DFT results

According to r²SCAN, rhombohedral BiBa₂SbO₆ has a volume of the conventional unit cell (hexagonal axes, 30 atoms) of 471.6 Å³.